DFT results

[DFT-HSE06] Pb2CdF6 [P-3m1]: calculated smallest direct gap = 5.56 eV
[HSE06+D3] Hg2I3Cl [No. 5]: calculated smallest direct gap = 2.28 eV, density ρ = 6.34 g cm⁻³, E_compound − E_competing phases = 23 meV per atom
[DFT-HSE06] Cs2NaLaP2 [Ibam]: calculated smallest direct gap = 1.97 eV
[DFT-HSE06] LiAlP2Se6 [P312]: calculated smallest direct gap = 2.64 eV
[DFT-HSE06] Sr3Nb2O8 [No. 166]: calculated smallest direct gap = 5.86 eV
[HSE06+D3] KC2N2 [Immm]: calculated smallest direct gap = 1.45 eV, density ρ = 2.17 g cm⁻³, E_compound − E_competing phases = 28 meV per atom
[DFT-HSE06] MgMn2Te3 [P4/nmm]: calculated smallest direct gap = 2.57 eV
[optB86b-vdW] Bi4SnTe7 [No. 164]: calculated smallest direct gap = 0.33 eV
[r2SCAN+rVV10] VO2F [No. 9], treated as non-magnetic: calculated smallest direct gap = 2.26 eV
[DFT-HSE06] K2P3 [No. 69]: calculated smallest direct gap = 1.28 eV
[DFT-HSE06] Mg4AlPS4 [I-4]: calculated smallest direct gap = 3.45 eV
[HSEsol] Sr2PI [No. 227]: calculated smallest direct gap = 2.00 eV, calculated SOC-corrected band gap = 1.98 eV, density ρ = 4.15 g cm⁻³, E_compound − E_competing phases = 11 meV per atom
[DFT-r2SCAN] Li2LaO2(OH) [No. 11]: calculated smallest direct gap = 4.47 eV
[r2SCAN+rVV10] Cs2SiTe3 [C2/m]: calculated smallest direct gap = 1.47 eV
[DFT-HSE06] Tl2W2O7 [No. 38]: calculated smallest direct gap = 2.50 eV
[DFT-HSE06] AlF3 [P6/mmm]: calculated smallest direct gap = 10.95 eV [experiment: AlF3 (R-3c): band gap 11.0 eV (approximate value)]
[DFT (LDA)] NaTlI2 [I4/mcm]: calculated smallest direct gap = 1.42 eV
[DFT-HSE06] Cs2BiGaBr6 [Fm-3m]: calculated smallest direct gap = 0.89 eV
[DFT-HSE06] Cu2BeSiSe4 [No. 82]: calculated smallest direct gap = 2.44 eV, density ρ = 5.02 g cm⁻³, E_compound − E_competing phases = -15 meV per atom
[r2SCAN0] Mg2SiO4 [Cmc21]: calculated smallest direct gap = 8.35 eV, density ρ = 3.93 g cm⁻³, E_compound − E_competing phases = 205 meV per atom [experiment: Mg2SiO4 (forsterite, Pnma): band gap 7.8 eV, density 3.21 g/cm³ (given as specific gravity)]
[rev-vdW-DF2] NaBBr4 [Cmcm]: calculated smallest direct gap = 3.84 eV
[DFT-HSE06] Rb2MgSiS4 [F222]: calculated smallest direct gap = 4.25 eV
[vdW-DF3-opt2] BiHgS2Cl [C2/m]: calculated smallest direct gap = 1.79 eV
[DFT-HSE06] LiAgTe [No. 62]: calculated smallest direct gap = 1.34 eV